Simulation summary

According to DFT (r2SCAN), ordered BaZn2Ga1.5Al0.5 [P-4m2, no. 115] (remark: metallic, and in good metals electrons carry most of the heat) has a B/G of 1.49, a compressional wave velocity of 4.14 km s⁻¹, a sound velocity vT (shear mode) of 2.47 km s⁻¹, a vm of 2.73 km s⁻¹, a TD of 290 K and a minimal lattice thermal conductivity (k_min) of 0.64 W/m-K.
According to DFT (PBEsol), Cr-site Fe (Fe(Cr)) (site 2 of 4) in Ta3Cr8Ga [P3m1, no. 156] (1 in 24) has an energy of substitution of -0.44 eV.
At the r2SCAN+rVV10 level, TiNiCu2(0 1 0) surface [P21/m, no. 11] (5.6 Å film) shows a WF of 4.14 eV.
At the DFT (r2SCAN) level, SrIn2Al2 [I4/mmm] shows a shortest Al–Al bond length of 2.56 angstrom, an In–Al nearest-neighbor distance of 2.84 angstrom and a Sr–Al nearest-neighbor distance of 3.58 angstrom.
At the r2SCAN + spin-orbit coupling level, holes in Al2S3 [R-3c] shows a Seebeck coefficient S at T = 600 K and doping concentration 1e+18 cm⁻³ of 709 μV/K, a Seebeck coefficient S at T = 600 K and doping concentration 1e+19 cm⁻³ of 511 μV/K, a Seebeck coefficient S at T = 600 K and doping concentration 1e+20 cm⁻³ of 315 μV/K and a Seebeck coefficient S at T = 600 K and doping concentration 1e+21 cm⁻³ of 140 μV/K.
According to PET-OMat-S (machine-learned potential), ordered Hf0.5Zr1.5Zn [P4mm, no. 99] (on the lattice of HfZr3Cu2) (remark: without LO-TO splitting) has a highest Γ-point phonon frequency of 206 1/cm.
At the r2SCAN+rVV10 with HSE06 band edges level, the H interstitial (H(i)) in BaAs2 [Pc, no. 7] (in the growth that favours it most) (remark: further charges may be stable) shows a defect formation energy E^f for a mid-gap Fermi level of 1.15 eV.
At the r2SCAN + spin-orbit coupling level, C8H18Si2 [P21/c, no. 14] shows a spin splitting ΔEVB of 0.00 meV, a spin-splitting coefficient αVB of 0.00 eV Å, a conduction-band spin splitting of 0.00 meV and a conduction band spin splitting parameter αc of 0.00 eV Å.